Computed values

We ran r²SCAN shifted to the HSE06 gap on NaCa2TcH6 (Fm-3m, #225) and found that its absorption threshold for vertical transitions at α = 10 μm⁻¹ is 3.75 eV, its direct contribution to the absorption coefficient at 589 nm is 0.00 per μm and its maximum theoretical PV efficiency for a 0.5-micrometer-thick absorber (direct absorption only) is 1.6 %. When Cd14TiTe16 (P-42m, #111) is calculated with r²SCAN+rVV10, the formation energy from the elements is -0.51 eV per atom. We ran r²SCAN+U on InUBr6 (R-3, #148) and found that its calculated electronic band gap is 1.01 eV. When PdSnSb (P2_1/c, #14) is calculated with r²SCAN, the density of states at the Fermi level is 0.19 per eV per atom. When SrMg5Ir2 (Immm) is calculated with r²SCAN, the reflectance dip wavelength is 430 nm and the R at the reflectance dip is 47 %. We ran r²SCAN + spin-orbit coupling on chromium diphosphide (CrP2) (C2/m, #12) (remark: The undoped crystal's own electrons and holes change the coefficient by 10 μV/K or more up to 10²¹ per cm³ at 300 K, up to 10²¹ at 600 K and up to 10²¹ at 900 K, and the second set's often at heavier doping and lower temperature too. Those values hang on the overlap, and on giving electrons and holes the same relaxation time. r2SCAN can close a real gap. HSE06 gives these bands no gap) and found that its σ/τ (undoped, best-conducting axis, 300 K) is 190 ×10¹⁸ per Ω m s, its σ/τ (undoped, best-conducting axis, 600 K) is 190 ×10¹⁸ per Ω m s, its σ/τ (undoped, best-conducting axis, 900 K) is 190 ×10¹⁸ per Ω m s, its electrical conductivity divided by relaxation time (undoped, second-best conducting axis, 300 K) is 61 ×10¹⁸ per Ω m s, its electrical conductivity divided by relaxation time (undoped, second-best conducting axis, 600 K) is 60 ×10¹⁸ per Ω m s and its electrical conductivity divided by relaxation time (undoped, second-best conducting axis, 900 K) is 60 ×10¹⁸ per Ω m s. We ran r²SCAN+rVV10 with HSE06 band edges on a Mg-on-Al substitution in Cs3Al2Sb3 (P2_1/m, #11) (in the growth environment that most promotes this defect) (remark: further charges may be stable) and found that its formation energy at the VBM for charge state +1 is 0.72 eV, its formation energy at the VBM for charge state 0 is 0.61 eV and its formation energy at the VBM for charge state -1 is 0.86 eV. When Ti2Ta3Mo4 (P-3m1, #164) is calculated with r²SCAN, the density of states at the Fermi level is 1.04 per eV per atom.